Computed values

## BaHgBr4 (I41/a)
r2SCAN+rVV10 results
m$_{e}$* in the ab plane: 0.41 m0
electron effective mass along the c axis: 0.59 m0

## Nb5Si (Cmmm)
r2SCAN meta-GGA results
modulus of elasticity in shear: 41.4 GPa
tensile modulus: 115 GPa
Poisson's ratio (μ): 0.39
density: 7.92 g/cm³
bulk modulus: 180 GPa
universal anisotropy: 3.5

## La$_{3}$Ru$_{2}$Sn$_{7}$ (P2/m), $\mathrm{Sn_{Ru}}^{0}$, 24-atom simulation cell
DFT (PBEsol) results
average outward breathing displacement of the defect's nearest neighbours: 0.175 angstrom
largest host-atom relaxation distance: 0.539 angstrom

## Li2PbO3 (C2/c)
r2SCAN shifted to the HSE06 gap results
calculated absorption onset relative to the band gap: 0.55 eV
photon energy at which the direct absorption coefficient reaches 10 μm⁻¹: 3.21 eV
α at 589 nm (direct transitions only): 0.00 per μm
ideal PCE at 0.5 μm absorber thickness (direct transitions only): 5.5 %

## La3Sc2S7 (C2/m)
r2SCAN meta-GGA results
Fermi-level DOS projected onto La 5d orbitals (per eV per La atom): 0.22
Fermi-level DOS projected onto La 4f orbitals (per eV per La atom): 0.043
Fermi-level DOS projected onto Sc 3d orbitals (per eV per Sc atom): 0.33
Fermi-level DOS projected onto S 3p orbitals (per eV per S atom): 0.016

## Sr$_{3}$Ca$_{2}$Au (Immm)
r2SCAN meta-GGA results
free-carrier plasma energy without interband screening: 3.09 eV
minimum Drude plasma frequency over polarization directions: 2.87 eV
lowest volume plasmon energy E$_{p}$: 3.90 eV
width Δ(ħω) of the transparency band above the plasmon: 0.00 eV
−Re(ε)/Im(ε) at a wavelength of 633 nm: 1.7
solar energy absorption of an opaque layer: 29 %

## SrCoGe (P4/nmm)
r2SCAN+rVV10 results
plasma frequency ω$_{p}$: 2.41 eV
root-mean-square Fermi velocity: 3.06 ×10⁵ m/s
figure of merit ρ$_{0λ}$: 27.7 ×10⁻¹⁶ Ω m²
minimum plasma frequency: 2.39 eV
maximum Drude plasma frequency: 2.46 eV
resistivity–mean free path product along the best axis: 26.0 ×10⁻¹⁶ Ω m²

## Pt2GeP2S (Pm)
HSE06 hybrid DFT results
magnetic moment: 0.0 μ_B/atom

## InGaAsP (R3m)
Boltzmann equation in r2SCAN+rVV10 results
relative coherence contribution to the lattice thermal conductivity at 300 K (BTE, r2SCAN): 0.32 %
κ$_{L}$,max/κ$_{L}$,min at 300 K (r2SCAN, BTE): 1.11
κ$_{lat}$ along the lowest-conductivity axis (T = 300 K, BTE, r²SCAN): 20.34 W/m·K
mean relative phonon linewidth at 300 K (BTE, r2SCAN): 1.01 %
average lattice thermal conductivity at 300 K (r2SCAN+rVV10): 21.8 W/m·K

## CoNiAl$_{2}$ (Fm$\bar{3}$m)
GAM results
formation energy: -0.6 eV per atom

## SrMg$_{2}$Pd (Cmcm)
r2SCAN meta-GGA results
Δa/a (%) per 1% ΔV/V: 0.20
per cent change in b-axis length for a unit-cell volume change of 1 per cent: 0.55
Δc/c (%) per 1% ΔV/V: 0.25

## Al4SbAs3 (P-43m)
r2SCAN meta-GGA results
formation energy: -0.5 eV per atom

## LiPuBr$_{6}$ (C2/m)
r2SCAN+rVV10 results
abs(m$_{spin}$) on Pu (SOC): 3.24 μ_B

## Ni$_{12}$Sn$_{3}$Ge (P4/mmm)
r2SCAN meta-GGA results
Fermi-level DOS projected onto Ni 3d orbitals (per eV per Ni atom): 0.54
Fermi-level DOS projected onto Sn 5s orbitals (per eV per Sn atom): 0.006
Fermi-level DOS projected onto Sn 5p orbitals (per eV per Sn atom): 0.069
Fermi-level DOS projected onto Ge 4s orbitals (per eV per Ge atom): 0.001
Fermi-level DOS projected onto Ge 4p orbitals (per eV per Ge atom): 0.072

## Nb$_{8}$Ru (I4/mmm), (101) facet, 3 Nb termination above Nb$_{2}$Ru
r2SCAN meta-GGA results
Δz of surface Nb (positive away from the slab center): -0.19 angstrom

## Al$_{2}$Te$_{2}$BrCl (Cm)
r2SCAN with spin–orbit coupling results
magnitude of the valence-band spin splitting: 0.00 meV
α (VB spin splitting): 0.09 eV Å
conduction band spin-splitting energy: 0.00 meV